formula & symmetry & functional & bulk modulus [GPa] \\
\hline
Tl2VO3 & P21/m & r2SCAN+U & 36 \\